First-principles data

formula & symmetry & method & remark & result & experimental value \\
\hline
TaNpBa$_2$O$_6$ & No. 12 & r2SCAN+U & - & E above hull 0.0 meV per atom; theoretical density 8.24 g/cm3 & - \\
PuPa$_2$CdO$_8$ & No. 119 & r²SCAN & - & E above hull 0.0 meV per atom; crystal binding energy relative to isolated atoms 6.71 eV per atom; theoretical density 10.09 g/cm3 & - \\
RaSe$_2$F$_{10}$ & No. 15 & r2SCAN+rVV10 & - & E above hull 0.0 meV per atom; crystal binding energy relative to isolated atoms 3.64 eV per atom; theoretical density 5.09 g/cm3; E$_{form}$ (SOC) -2.409 eV per atom & - \\
CsNi(CN)2Cl & I4/mmm & r²SCAN & - & E above hull 149 meV per atom; crystal binding energy relative to isolated atoms 4.99 eV per atom; theoretical density 3.32 g/cm3 & - \\
C$_9$H$_{15}$N$_5$O$_3$ & No. 2 & r2SCAN+rVV10 & - & E above hull 216 meV per atom; crystal binding energy relative to isolated atoms 4.53 eV per atom; theoretical density 1.58 g/cm3 & - \\
Tl2PdBrCl3 & Amm2 & r2SCAN+rVV10 & - & E above hull 12 meV per atom; crystal binding energy relative to isolated atoms 3.02 eV per atom; theoretical density 5.47 g/cm3; E$_{form}$ (SOC) -0.889 eV per atom & - \\
PrBO3 & Pnma & r²SCAN & 4f levels left out & E above hull 0.0 meV per atom; theoretical density 5.51 g/cm3 & - \\
PuSc$_2$Cs$_3$S$_6$ & No. 12 & r2SCAN+rVV10 & - & E above hull 12 meV per atom; crystal binding energy relative to isolated atoms 4.73 eV per atom; theoretical density 4.74 g/cm3; E$_{form}$ (SOC) -1.977 eV per atom & - \\
PbHgCs$_2$ & No. 63 & r²SCAN & - & E above hull 0.0 meV per atom; crystal binding energy relative to isolated atoms 1.49 eV per atom; theoretical density 5.82 g/cm3; E$_{form}$ (SOC) -0.365 eV per atom & - \\
La2NiCoO6 & P21/c & r2SCAN+U & - & E above hull 0.0 meV per atom; theoretical density 7.11 g/cm3 & - \\
ternary skutterudite Ge$_3$Ir$_2$S$_3$ & No. 148 & r²SCAN & - & E above hull 0.0 meV per atom; crystal binding energy relative to isolated atoms 4.93 eV per atom; theoretical density 8.01 g/cm3; E$_{form}$ (SOC) -0.582 eV per atom & IrGe1.5S1.5 (alloy, skutterudite-type, ordered anions, R-3): density 8.12 g/cm³ (298 K, X-ray density) \\
Np$_3$CoTl$_2$O$_{12}$ & No. 2 & r2SCAN+U & - & E above hull 108 meV per atom; theoretical density 7.16 g/cm3 & - \\
WTm$_6$O$_{12}$ & No. 148 & r²SCAN & 4f levels left out & E above hull 0.0 meV per atom; theoretical density 9.48 g/cm3; E$_{form}$ (SOC) -3.714 eV per atom & - \\
URbO$_3$I & No. 11 & r2SCAN+rVV10 & - & E above hull 0.0 meV per atom; crystal binding energy relative to isolated atoms 5.55 eV per atom; theoretical density 5.93 g/cm3; E$_{form}$ (SOC) -2.769 eV per atom & - \\
SnPa$_2$S$_6$ & No. 15 & r2SCAN+rVV10 & - & E above hull 89 meV per atom; crystal binding energy relative to isolated atoms 5.37 eV per atom; theoretical density 5.06 g/cm3; E$_{form}$ (SOC) -1.421 eV per atom & - \\
C$_8$H$_8$OS$_2$ & No. 4 & r2SCAN+rVV10 & - & E above hull 175 meV per atom; crystal binding energy relative to isolated atoms 4.80 eV per atom; theoretical density 1.59 g/cm3 & - \\